Simulation summary

Crystal	Symmetry	Theory	Remark	Total magnetic moment per formula unit [μB]
intermetallic Co2PtNi9	P4/mmm, #123	PBEsol	another spin order may be lower	9.50
Ag7TlB24O40	P1, #1	r2SCANh	-	0.00
intermetallic RuFeCoGa	F-43m, #216	HSE03	-	4.74
double perovskite MoCoBa2O6	-	optB88-vdW+SOC	other calculations of this phase find no net moment	1.33